Calculated properties

When n-type carriers in cubic ordered BaZr₀.₅Ti₀.₅O₃ (Fm3̄m) is calculated with r2SCAN+SOC, the Seebeck coefficient S at room temperature and doping concentration 1e+18 cm⁻³ is -621 uV/K, the Seebeck coefficient S at room temperature and doping concentration 1e+19 cm⁻³ is -424 uV/K, the Seebeck coefficient S at room temperature and doping concentration 1e+20 cm⁻³ is -236 uV/K and the Seebeck coefficient S at room temperature and doping concentration 1e+21 cm⁻³ is -88 uV/K.

When the K₂S₃(110) [Cmc2₁]/V₂O₅(001) [P2₁/m] interface is calculated with r2SCAN+rVV10 with HSE06 band edges, the valence-band edge of K₂S₃ above that of V₂O₅ is 1.95 eV and the conduction-band edge of K₂S₃ above that of V₂O₅ is 1.49 eV.